First-principles data

Crystal	Symmetry	Case	experimental value	Method	Remark	Result
TcHg2TlCl8	P-1, #2	-	-	r²SCAN+rVV10	-	electron effective mass 2.90 m_e
BaSn3O4	P-62c	-	-	r2SCAN meta-GGA	-	electron Frohlich coupling 1.42; electron polaron binding 67 meV; electron polaron mass 0.74 m_e; hole Frohlich coupling 1.88; hole polaron binding 89 meV; hole polaron mass 1.6 m_e
Au2Nb2Ta3	P-1, #2	-	-	r2SCAN meta-GGA	-	colour CIELAB (L*) 83; colour CIELAB (a*) 0.00; colour CIELAB (b*) 6; colour CIELAB (C*) 6
α-quartz GeO2	-	titanium-on-germanium substitution	-	HSE06 hybrid DFT	-	net spin moment (charge +1) 1 μB; net spin moment (charge 0) 0 μB
K2FrAs	P-3m1, #164	-	-	r2SCAN meta-GGA	-	formation energy -0.42 eV/atom
RhNiMg	Imma, #74	-	-	r2SCAN meta-GGA	-	states at the Fermi level per eV per atom of its element (Ni 3d) 0.86; states at the Fermi level per eV per atom of its element (Rh 4d) 0.81
Mn3Ca4SbO12	P-1, #2	-	-	r²SCAN+U	-	volume 11.0 Å³/atom
YCu11Zn	C2/m	-	-	r2SCAN meta-GGA	-	permittivity at 633 nm (ε1) -11; permittivity at 633 nm (ε2) 11
CdAs2	I4122, #98	oxygen-on-arsenic substitution	-	r²SCAN+rVV10 with HSE06 band edges	further charges may be stable	transition level above valence band (+1/0) 0.92 eV; transition level below conduction band (+1/0) 0.01 eV
Zn3Co6Si2Ge	Cmmm, #65	-	-	HSE06 hybrid DFT	-	longitudinal speed of sound in a polycrystal 6.226 km/s; transverse speed of sound in a polycrystal 3.349 km/s; elastic Debye temperature 500.6 K
Co4NiCu	F-43m, #216	-	-	DFT (PBEsol)	-	bulk modulus 199 GPa
SnPbGeBr6	P42nm, #102	-	-	r²SCAN+rVV10	-	quadrupole coupling size (Ge) 4.04 MHz; highest NQR line (Ge) 0.645 MHz
BiLu2SbO6	R3, #146	-1% biaxial strain in the (0001) plane	-	SCAN0	-	computed smallest direct gap 5.078 eV
GaAgTeSe	Cc, #9	antisite gallium on the silver sublattice	-	HSE06 hybrid DFT	further charges may be stable	transition level above valence band (+2/0) 0.80 eV; transition level below conduction band (+2/0) 0.50 eV
ordered SnTa0.5Nb0.5Se2	P-6m2, #187	-	-	r2SCAN meta-GGA	-	unscreened plasma energy of free electrons 3.89 eV; least unscreened plasma energy over polarisations 1.43 eV; lowest plasmon 19.15 eV; sunlight absorbed by an opaque piece 51 %; daylight through a 10 nm film 44 %; width of hyperbolic range 0.32 eV
scheelite-type SrMoO4	I41/a	holes	-	HSE06 with spin–orbit coupling	-	Seebeck coefficient at 600 K (doping 1e+18 per cm³) 816 μV/K; Seebeck coefficient at 600 K (doping 1e+19 per cm³) 618 μV/K; Seebeck coefficient at 600 K (doping 1e+20 per cm³) 420 μV/K; Seebeck coefficient at 600 K (doping 1e+21 per cm³) 225 μV/K
GaPt9Zr2	P4/mmm, #123	-	-	r2SCAN meta-GGA	-	absorption of a small sphere in water (400 to 700 nm) 8.2 μm²/μm³; absorption of a small sphere in water (700 to 1350 nm) 2.4 μm²/μm³
amorphous Si95Ba5 oxide	-	-	-	r²SCAN+rVV10	a learned potential made the glass	harmonic heat capacity (100 K) 0.246 J/(g K); harmonic heat capacity (150 K) 0.384 J/(g K); harmonic heat capacity (200 K) 0.499 J/(g K); harmonic heat capacity (250 K) 0.597 J/(g K); harmonic heat capacity (300 K) 0.679 J/(g K); harmonic heat capacity (400 K) 0.806 J/(g K)
Y2CTe	R-3m, #166	-	-	r2SCAN meta-GGA	-	field gradient Vzz (Y) 1.88 ×10²¹ V/m²; field gradient's asymmetry (Y) 0.00; field gradient Vzz (C) 0.20 ×10²¹ V/m²; field gradient's asymmetry (C) 0.00; field gradient Vzz (Te) 9.84 ×10²¹ V/m²; field gradient's asymmetry (Te) 0.00
C16H18NPS2	P-1	-	-	r²SCAN+rVV10	-	energy above hull 148 meV/atom; cohesive energy 4.79 eV/atom; density 1.36 g/cm³
modified spinel Mg2SiO4	-	at 600 K	-	r2SCAN meta-GGA	-	lattice thermal conductivity within one 100 nm grain (a) 8.4 W/(m K); lattice thermal conductivity within one 100 nm grain (b) 7.0 W/(m K); lattice thermal conductivity within one 100 nm grain (c) 5.8 W/(m K)
monoclinic WZnO4	-	platinum-on-zinc substitution, 1 in 4	-	HSE06 hybrid DFT	-	computed widest gap near the Fermi level 1.622 eV; computed gap between filled and empty levels 0.383 eV
Mo5FeMg4Sr10O30	P-1, #2	-	-	r²SCAN+U	-	density 5.35 g/cm³
rocksalt FeO	-	-	C11 217 GPa (cubic, single crystal, nonstoichiometric wüstite, zero-pressure value of linear fit below 4.7 GPa, GHz ultrasonic interferometry), C12 121 GPa (rock salt, 298 K, nonstoichiometric Fe(1-x)O), C44 45.9 GPa (cubic, single crystal, zero-pressure intercept of linear fit below 4.7 GPa, GHz ultrasonic interferometry)	DFT (PBEsol)	from a calculation that gave no moduli	elastic constant C11 283 GPa; elastic constant C12 149 GPa; elastic constant C13 147 GPa; elastic constant C33 292 GPa; elastic constant C44 -11.9 GPa; elastic constant C66 58.8 GPa